Computed values

Rb2Mn3PdO6 (space group R3m) | r²SCAN (remark: another spin order may be lower) | net moment per formula unit: 10.85 μB
Ni2CdBr6 (space group P-31m) | r²SCAN+rVV10+SOC (remark: another spin order may be lower) | magnetic moment: 3.99 μB per formula unit
MnCuSeTe (space group Fmm2) | GGA-PBE (remark: not the ground state) | total magnetic moment per formula unit: 0.04 μB
SnSrLiGe (space group Cmcm) | r²SCAN | magnetic moment: 0.00 μB per formula unit
Rb3NpTi2O8 (space group P-3m1) | r²SCAN | net magnetic moment per f.u.: 2.00 μB
KNi3AlSi3O12H2 (space group P1) | r²SCAN+U | total magnetic moment: 6.00 μB per formula unit
Ni2AgSbTe2 (space group P6_3/mmc) | r²SCAN | magnetic moment per formula unit: 0.00 μB
Na2LiMoF6 (space group Fm-3m) | GGA-PBEsol (remark: another spin order may be lower) | magnetic moment: 3.0 μB/formula unit